Crystal & Space group & System & Theory & Remark & Result \\
\hline
Sc2Zr2Ir3 & R-3m & - & r2SCAN meta-GGA & - & hull distance 0.0 meV/atom; E_coh 6.80 eV atom⁻¹; electronic density of states at the Fermi level N(EF) 0.38 per eV per atom; bare Sommerfeld coefficient 6.23 mJ/(mol K²); density 10.46 g/cm^3; ΔEf with SOC -0.965 eV atom⁻¹ \\
Y2CuP2O & C2/m & - & r2SCAN meta-GGA & - & vibrational entropy S_vib at T = 50 K 12.6 J/(mol K); vibrational entropy S_vib at T = 100 K 46.8 J/(mol K); vibrational entropy S_vib at T = 200 K 112.8 J/(mol K); vibrational entropy S_vib at T = 298 K 163.2 J/(mol K); vibrational entropy S_vib at T = 600 K 261.0 J/(mol K); vibrational entropy S_vib at T = 1000 K 336.0 J/(mol K) \\
NZP-type SrTi4(PO4)6 & - & - & r2SCAN meta-GGA & - & vibrational entropy S_vib at T = 50 K 42 J/(mol K); vibrational entropy S_vib at T = 100 K 136 J/(mol K); vibrational entropy S_vib at T = 200 K 357 J/(mol K); vibrational entropy S_vib at T = 298 K 556 J/(mol K); vibrational entropy S_vib at T = 600 K 1022 J/(mol K); vibrational entropy S_vib at T = 1000 K 1424 J/(mol K) \\
SrMn(BO3)2 & R-3 & - & r2SCAN+U & - & vibrational entropy S_vib at T = 50 K 8 J/(mol K); vibrational entropy S_vib at T = 100 K 33 J/(mol K); vibrational entropy S_vib at T = 200 K 93 J/(mol K); vibrational entropy S_vib at T = 298 K 148 J/(mol K); vibrational entropy S_vib at T = 600 K 278 J/(mol K); vibrational entropy S_vib at T = 1000 K 392 J/(mol K) \\
La3RhGa3Ge2 & P-62m & - & r2SCAN meta-GGA & - & hull distance 59 meV/atom; E_coh 4.56 eV atom⁻¹; electronic density of states at the Fermi level N(EF) 0.41 per eV per atom; bare Sommerfeld coefficient 8.73 mJ/(mol K²); density 7.17 g/cm^3 \\
Sr5Sn2As6 & Pbam & - & r2SCAN+rVV10 & - & constant-volume heat capacity at 50 K 135 J/(mol K); constant-volume heat capacity at 100 K 246 J/(mol K); constant-volume heat capacity at 200 K 300 J/(mol K); constant-volume heat capacity at 298 K 313 J/(mol K); constant-volume heat capacity at 600 K 321 J/(mol K); constant-volume heat capacity at 1000 K 324 J/(mol K) \\
MnRhPtCu & F-43m & - & r2SCAN meta-GGA & - & hull distance 82 meV/atom; E_coh 4.87 eV atom⁻¹; electronic density of states at the Fermi level N(EF) 0.89 per eV per atom; bare Sommerfeld coefficient 8.36 mJ/(mol K²); density 12.68 g/cm^3; ΔEf with SOC -0.297 eV atom⁻¹ \\
Ni3Cu13 & Amm2 & double counting: fixed, bands: pbesol, kelvin: 600 & PBEsol+DMFT at 600 K with a fixed double counting & - & magnetic-ion share of the DMFT DOS at the gap edge where that share is smaller (0 if gapless or if a wide band sets the gap) 0.00 %; electronic heat capacity coefficient by DMFT 18.1 mJ/(mol K²) \\
Nb2Ta & C2/m & - & PBEsol+DMFT & - & Sommerfeld coefficient γ 9.909 mJ/(mol K²) \\
Ta2WB2 & - & (100) thin film, about 12 Å thick (on the ordered crystal's own axes), with Nb for the outermost Ta & PBEsol+DMFT & - & Sommerfeld coefficient γ 6.065 mJ/(mol K²) \\
MoPd & Pmma & - & r2SCAN meta-GGA & - & min. optical phonon freq. at Γ (imag. as negative) 93.90 cm⁻¹; average linear CTE at 300 K 8.171 ×10⁻⁶ K⁻¹; Grüneisen parameter at 300 K 2.278; constant-pressure heat capacity (Cp) at 300 K 49.00 J/(mol K); S_298.15 64.98 J/(mol K) \\
BaSrMgZn & P4mm & - & r2SCAN meta-GGA & - & hull distance 45 meV/atom; E_coh 1.86 eV atom⁻¹; electronic density of states at the Fermi level N(EF) 0.68 per eV per atom; bare Sommerfeld coefficient 6.40 mJ/(mol K²); density 3.73 g/cm^3 \\
Zr3Te4S2 & P3m1 & - & r2SCAN+rVV10 & - & hull distance 13 meV/atom; E_coh 5.08 eV atom⁻¹; electronic density of states at the Fermi level N(EF) 0.12 per eV per atom; bare Sommerfeld coefficient 2.52 mJ/(mol K²); density 5.54 g/cm^3; ΔEf with SOC -1.288 eV atom⁻¹ \\
ZrTeS & C2/m & - & r2SCAN+rVV10 & - & hull distance 2 meV/atom; E_coh 5.28 eV atom⁻¹; electronic density of states at the Fermi level N(EF) 0.04 per eV per atom; bare Sommerfeld coefficient 0.30 mJ/(mol K²); density 5.07 g/cm^3; ΔEf with SOC -1.422 eV atom⁻¹ \\
KPb4S5 & C2/m & - & r2SCAN+rVV10 & - & hull distance 26 meV/atom; E_coh 3.61 eV atom⁻¹; electronic density of states at the Fermi level N(EF) 0.47 per eV per atom; bare Sommerfeld coefficient 11.0 mJ/(mol K²); density 6.54 g/cm^3; ΔEf with SOC -0.646 eV atom⁻¹ \\
BaCo4Sb12 skutterudite & - & - & r2SCAN meta-GGA & - & hull distance 39 meV/atom; E_coh 3.26 eV atom⁻¹; electronic density of states at the Fermi level N(EF) 0.32 per eV per atom; bare Sommerfeld coefficient 12.9 mJ/(mol K²); density 7.80 g/cm^3; ΔEf with SOC -0.229 eV atom⁻¹ \\
RhSnTe4 & C2/m & - & r2SCAN+rVV10 & - & hull distance 50 meV/atom; E_coh 3.52 eV atom⁻¹; electronic density of states at the Fermi level N(EF) 0.47 per eV per atom; bare Sommerfeld coefficient 6.72 mJ/(mol K²); density 7.20 g/cm^3; ΔEf with SOC -0.303 eV atom⁻¹ \\
HfZrV2S4Se4 & C2/m & - & PBEsol+DMFT & - & Sommerfeld coefficient γ 77.30 mJ/(mol K²) \\
V4Fe2Si5 & Ibam & - & r2SCAN meta-GGA & - & hull distance 20 meV/atom; E_coh 5.13 eV atom⁻¹; electronic density of states at the Fermi level N(EF) 0.57 per eV per atom; bare Sommerfeld coefficient 14.9 mJ/(mol K²); density 5.58 g/cm^3 \\
Sc2PtSn & P21/m & - & r2SCAN+rVV10, harmonic, at constant volume & - & isochoric heat capacity at 298 K from r2SCAN harmonic lattice dynamics 94.8 J/(mol K) \\
FePd5Au6 & Immm & - & r2SCAN meta-GGA & - & hull distance 36 meV/atom; E_coh 3.90 eV atom⁻¹; electronic density of states at the Fermi level N(EF) 0.50 per eV per atom; bare Sommerfeld coefficient 14.2 mJ/(mol K²); density 15.29 g/cm^3; ΔEf with SOC -0.102 eV atom⁻¹ \\
amorphous Ti0.7B0.3 & - & - & r2SCAN meta-GGA & a learned potential made the glass & vibrational contribution to the entropy at 300 K 2.68 k_B per atom; zero-point energy (ZPE) 56.6 meV/atom \\
Nb4O5 & P42/nmc & +1.2% biaxial strain in the (100) plane & PBEsol+DMFT & - & Sommerfeld coefficient γ 5.355 mJ/(mol K²) \\
MgVO2 & R-3m & - & harmonic phonons (r2SCAN, with PBEsol+U's Born charges) & - & isochoric heat capacity at 298 K from r2SCAN harmonic lattice dynamics 75.6 J/(mol K) \\